First-principles data

rhombohedral caesium germanium bromide (R3m, No. 160) by WC (remark: doubtful) → cell volume (hexagonal axes, Z = 3) 493.1 Å³
cubic FeSiAs (F-43m, No. 216) by GGA-PBEsol → cell volume V (12 atoms) 167.0 Å³